Computed values

Within PBEsol, CaPbSn2O6 in P4/mmm is found to have a unit cell volume of 132.7 Å³ and a number of atoms in the cell of 10. GaAlTe2 in Pna21 was studied in r2SCAN, where its unit cell volume equals 528.2 Å³ and its number of formula units Z equals 4. B2 YZn in Pm-3m was studied in CHGNet 0.3.0 (machine-learned potential), where its unit cell volume equals 46.17 Å³, its number of atoms in the cell equals 2 and its volume per atom equals 23.09 Å³. MgSiO3 in Pm-3m was studied in SCAN, where its cell volume V (5 atoms) equals 42.46 Å³. ZrP2O6F2 in P-3m1 was studied in r2SCAN+rVV10, where its volume of the conventional unit cell equals 147.3 Å³, its number of atoms in the cell equals 11 and its volume per atom equals 13.39 Å³. Within HSE12s, Cu4SiGeTe6 in Cm is found to have a cell volume of 644.5 Å³ and a number of formula units Z of 2. Within PBEsol, Cs3Cr2F12 in R3m is found to have a conventional cell volume (hexagonal axes, Z = 3) of 1031 Å³. Cd2Zn2Hg2S3Se3 in Cm was studied in r2SCAN, where its cell volume (Z = 2) equals 605.0 Å³ and its volume per atom equals 25.21 Å³.